Q: What does LDA give for Ga2InTi3 (P4/mmm)?
A: The unit cell volume is 94.17 Å³ and the number of atoms in the cell is 6.

Task: estimate the HSE06 result for Sn5S2Se3 (R-3m).
Answer: unit cell volume (hexagonal axes, 30 atoms) 783.3 Å³

Task: estimate the r²SCAN+rVV10 result for Sr3Zr4Zn10 (P-6m2).
Answer: unit cell volume (Z = 1) 388.3 Å³ and volume per atom 22.84 Å³

Q: What does r2SCAN give for Ga2In2P3As (P-4m2)?
A: The unit cell volume (8 atoms) is 188.1 Å³.

Task: estimate the r2SCAN result for AlGaHgTe3Se (P1).
Answer: unit cell volume (7 atoms) 218.2 Å³

Q: What does r²SCAN+rVV10 give for rubidium germanium bromide (RbGeBr3) (Amm2)?
A: The unit cell volume is 332.4 Å³ and the number of atoms in the cell is 10.

Q: What does rev-vdW-DF2 give for AlB5N3As3 (Amm2)?
A: The unit cell volume (24 atoms) is 318.8 Å³.

Task: estimate the SCAN+rVV10 result for Sr2RhAuN (P4/mmm).
Answer: unit cell volume 107.9 Å³ and number of atoms in the cell 5